First-principles data

With r2SCAN meta-GGA, we obtain for MoSiC₂ (#186) a unit cell volume (8 atoms) of 82.64 Å³ and a volume per atom of 10.33 Å³. With r2SCAN meta-GGA, we obtain for ScTi₃V₄Mo₄B₈C₄ (#65) a unit cell volume of 486.7 Å³ and a number of atoms in the cell of 48. With PET-OMat-S (machine-learned potential), we obtain for ReMnAl₂Sn₂ (#115) a unit cell volume (Z = 1) of 110.5 Å³ and a volume per atom of 18.42 Å³. With SevenNet-0 (machine-learned potential), we obtain for Ni₃Sn₂Sb₂ (#8) a unit cell volume of 259.2 Å³ and a number of formula units Z of 2.